Computed values

Crystal	Symmetry	Case	Functional	Median free path (heat carriers) [nm]	Median speed (heat carriers) [km/s]	Median lifetime (heat carriers) [ps]
AlMoO3	P21/m	at 300 K	r²SCAN+U	110	3.6	30
K2NaGaP2	No. 72	at 300 kelvin	r²SCAN+rVV10	25	2.3	8.5